First-principles data

Compound & Symmetry & Method & Result \\
\hline
orthorhombic Zr2GeSiO8 & Cmm2, #35 & rigid-ion Morse (force field) & unit cell volume (24 atoms) 258.8 Å³; volume per atom 10.78 Å³ \\
monoclinic Al6Se7 & P21/m, #11 & r²SCAN & unit cell volume (Z = 2) 559.6 Å³; volume per atom 21.52 Å³ \\
cubic Sc2IrCo & Fm-3m, #225 & GGA-PBEsol & unit cell volume (Z = 4) 248.0 Å³ \\
hexagonal VIr3 & P63/mmc, #194 & r²SCAN & unit cell volume 110.2 Å³; number of atoms in the cell 8; volume per atom 13.78 Å³ \\
orthorhombic HgS & Pnma, #62 & r2SCAN+rVV10 & unit cell volume 194.8 Å³; number of atoms in the cell 8 \\
monoclinic Ir2Cu2Pt & C2/m, #12 & DFT-LDA & unit cell volume 130.9 Å³; number of atoms in the cell 10 \\
D022 TaGa3 & - & PET-MAD-S 1.6 (machine-learned potential) & unit cell volume (8 atoms) 123.6 Å³; volume per atom 15.45 Å³ \\
hexagonal Cr2CAs & P63/mmc, #194 & GGA-PBEsol & unit cell volume (8 atoms) 87.20 Å³ \\
Ni3CoTe8 & P-3m1 & r²SCAN & unit cell volume (Z = 1) 283.1 Å³; volume per atom 23.59 Å³ \\
orthorhombic Sr2PtO3 & Pmm2, #25 & r2SCAN+rVV10 & unit cell volume (12 atoms) 182.9 Å³ \\
ZrTaPt6 & P63/mmc & r²SCAN & unit cell volume 254.9 Å³; number of atoms in the cell 16 \\
orthorhombic CaO2 & Cmcm, #63 & GGA-PBEsol & unit cell volume 166.2 Å³; number of atoms in the cell 12; volume per atom 13.85 Å³ \\
orthorhombic ScPt2Pb & Cmcm, #63 & r²SCAN & unit cell volume (Z = 4) 314.1 Å³ \\
PdPt3Se4 & C2/m & SOGGA & unit cell volume (16 atoms) 291.1 Å³; volume per atom 18.20 Å³ \\
trigonal Si2HI & P3m1, #156 & r2SCAN+rVV10 & unit cell volume 93.20 Å³; number of formula units Z 1; volume per atom 23.30 Å³ \\
hexagonal RbSc3Se4 & P63/mmc, #194 & r²SCAN & unit cell volume 380.0 Å³; number of formula units Z 2; volume per atom 23.75 Å³ \\
cubic Pb2Si & Fm-3m, #225 & WC & unit cell volume 341.7 Å³; number of atoms in the cell 12 \\
CoSbS & R3m & r²SCAN & unit cell volume (hexagonal axes) 169.9 Å³; number of formula units Z 3 \\
SrLaKSSe2 & Cmcm & HISS+SOC & unit cell volume (Z = 4) 1460 Å³ \\
monoclinic ZnCd7S4Se3Te & Pm, #6 & PET-OMAD-S (machine-learned potential) & unit cell volume 421.2 Å³; number of formula units Z 1 \\
tetragonal PrRhGe & P4/nmm, #129 & r²SCAN & unit cell volume (Z = 2) 127.3 Å³; volume per atom 21.22 Å³ \\
cubic CsVBr6 & F-43m, #216 & LDA+U & unit cell volume (32 atoms) 1003 Å³ \\
RhNiP & F-43m & LAK & unit cell volume (Z = 4) 160.8 Å³ \\
rhombohedral Mg4HgTe5 & R3m, #160 & PBEsol0+SOC & unit cell volume (hexagonal axes) 993.3 Å³; number of formula units Z 3 \\